Simulation summary

Compound	Symmetry	Method	Result	experiment
TlZnPuS3	Cmcm	r²SCAN+rVV10	hull distance 53 meV atom⁻¹; atomization energy per atom 4.11 eV/atom; density 6.75 g/cm³; formation enthalpy with spin-orbit coupling -1.239 eV/atom	-
NaAg2InBr6	R3	r²SCAN+rVV10	hull distance 26 meV atom⁻¹; atomization energy per atom 2.81 eV/atom; density 5.00 g/cm³	-
C8H8AgN3O3	P-1	r²SCAN+rVV10	hull distance 258 meV atom⁻¹; atomization energy per atom 4.87 eV/atom; density 2.26 g/cm³	-
CsKFeBr4	P-1	r²SCAN+U+rVV10	hull distance 34 meV atom⁻¹; density 3.77 g/cm³	-
BiMoO4Br	C2/m	r²SCAN	hull distance 12 meV atom⁻¹; atomization energy per atom 4.65 eV/atom; density 5.49 g/cm³; formation enthalpy with spin-orbit coupling -1.630 eV/atom	-
C18H20CdN6O8	P-1	r²SCAN+rVV10	hull distance 181 meV atom⁻¹; atomization energy per atom 4.88 eV/atom; density 1.99 g/cm³	-
CsNaWF6	P-31c	r²SCAN+U	hull distance 37 meV atom⁻¹; density 4.08 g/cm³	-
KCuUTe3	Cmcm	r²SCAN+rVV10	hull distance 0.0 meV atom⁻¹; atomization energy per atom 4.03 eV/atom; density 6.36 g/cm³; formation enthalpy with spin-orbit coupling -0.933 eV/atom	-
VMoO2	Pc	r²SCAN+U	hull distance 243 meV atom⁻¹; density 5.89 g/cm³	-
Sr2SnS5	P2_12_12	r²SCAN	hull distance 10 meV atom⁻¹; atomization energy per atom 4.15 eV/atom; density 3.95 g/cm³; formation enthalpy with spin-orbit coupling -1.448 eV/atom	Sr2SnS5 (orthorhombic): density 4 g/cm³ (X-ray density)
cadmium(II) telluride	P6_3/m	r²SCAN+rVV10	hull distance 138 meV atom⁻¹; atomization energy per atom 2.30 eV/atom; density 4.70 g/cm³; formation enthalpy with spin-orbit coupling -0.371 eV/atom	CdTe (F-43m): formation enthalpy -92.5 kJ/mol (single crystal, 298 K); CdTe (ZnS type, F-43m): cohesive energy 99 kcal/mol (atomization enthalpy at 298 K, thermochemical cycle); CdTe (cubic, F-43m): density 5.86 g/cm³
Mn3Cr(PO4)6	R3	r²SCAN	hull distance 61 meV atom⁻¹; atomization energy per atom 5.09 eV/atom; density 3.24 g/cm³	-
cadmium selenate	Pmn2_1	r²SCAN	hull distance 8 meV atom⁻¹; atomization energy per atom 3.48 eV/atom; density 5.23 g/cm³	-
copper iron diselenide	P-42m	r²SCAN	hull distance 25 meV atom⁻¹; atomization energy per atom 3.77 eV/atom; density 5.53 g/cm³	CuFeSe2 (eskebornite, Pm-3m): density 5.44 g/cm³ (calculated from X-ray cell)
CaMgMnF6	P-31c	r²SCAN+U	hull distance 75 meV atom⁻¹; density 3.38 g/cm³	-
LiPuSe2	R-3m	r²SCAN	hull distance 0.0 meV atom⁻¹; atomization energy per atom 4.23 eV/atom; density 6.93 g/cm³; formation enthalpy with spin-orbit coupling -1.740 eV/atom	-